Simulation summary

Crystal  Space group  Functional  Volume of the conventional unit cell [Å³]  Number of atoms in the cell
AlNiFeAg  F-43m, no. 216  GGA-PBE  221.4  16